Calculated properties

[MACE-MPA-0 (machine-learned potential)] Ag₃AuTi₃ [Amm2]: unit cell volume = 482.5 Å³, number of atoms in the cell = 28, volume per atom = 17.23 Å³
[DFT-PBE] Nb₃Sn [Pm3̄m]: unit cell volume = 76.09 Å³, number of formula units Z = 1
[rev-vdW-DF2] HRhS₂ [Pmn2₁]: unit cell volume (Z = 2) = 126.5 Å³, volume per atom = 15.81 Å³
[PBE+U] CrHfNaO₄ [Pmc2₁]: volume of the unit cell (28 atoms) = 324.0 Å³